[r2SCAN] Ga2GeSe (#122): elastic constant (C11) = 91.2 GPa, elastic constant (C12) = 45.6 GPa, elastic constant (C13) = 41.8 GPa, elastic constant (C33) = 95.5 GPa, elastic constant (C44) = 44.7 GPa, elastic constant (C66) = 47.8 GPa
[r2SCAN] Pd2NdSi (#62): nearest neighbours (Pd–Si) = 2.51 Å, nearest neighbours (Nd–Pd) = 2.99 Å
[r2SCAN+rVV10] IrSrSb2 (#63): permittivity at 633 nm (ε1) = 1.3, permittivity at 633 nm (ε2) = 13
[r2SCAN] In3Ag5 (#65): states at the Fermi level per eV per atom of its element (Ag 4d) = 0.052, states at the Fermi level per eV per atom of its element (In 5s) = 0.14, states at the Fermi level per eV per atom of its element (In 5p) = 0.41
[r2SCAN] Hf2Al (P63/mmc): density of states within about 0.2 eV of the Fermi level = 0.806 states/eV per atom
[r2SCAN] Bi3Pd4Sr2 (#64): permittivity at 633 nm (ε1) = -2.9, permittivity at 633 nm (ε2) = 13
[r2SCAN] Mn3PdPt4 (Cmmm): field gradient Vzz (Pd) = -1.97 ×10²¹ V/m², quadrupole coupling size (Pd) = 31.4 MHz, highest NQR line (Pd) = 9.25 MHz
[r2SCAN+rVV10] ScGe2(010) (Cmcm)/GeTe(11-20) (R3m) interface (remark: this method failed a lab check: work of separation): work of separation = 1.22 J/m²
[r2SCAN] BiPt4P (#12): resistivity times mean free path along worst axis = 28.6 ×10⁻¹⁶ Ω m²
[r2SCAN] Co15Mn2La2 (#166): mean Bader basin volume (La) = 19.3 Å³, mean Bader basin volume (Mn) = 11.2 Å³, mean Bader basin volume (Co) = 12.9 Å³
[PET-MAD-S 1.6 (machine-learned potential)] In3AlN3Sb (Pm): lowest optical phonon at the zone centre (negative if imaginary) = 54.75 cm⁻¹
[r2SCAN] La2Ti3O9 (P63/m): nearest neighbours (Ti–O) = 1.79 Å, nearest neighbours (La–O) = 2.39 Å
[LDA] GaAl3O4 (#5): calculated smallest direct gap = 2.652 eV
[r2SCAN+rVV10] C10H6Ag2N10O6 (#15): mean Bader basin volume (Ag) = 20.0 Å³, mean Bader basin volume (C) = 8.6 Å³, mean Bader basin volume (O) = 15.1 Å³, mean Bader basin volume (N) = 11.6 Å³, mean Bader basin volume (H) = 5.5 Å³
[r2SCAN+U] U3InO10 (#2): mean Bader basin volume (In) = 11.9 Å³, mean Bader basin volume (U) = 15.0 Å³, mean Bader basin volume (O) = 15.7 Å³
[r2SCAN+rVV10] NbPd3(112) (I4/mmm)/LaFeO3(110) (Pnma) interface (remark: this method failed a lab check: work of separation): work of separation = 2.08 J/m²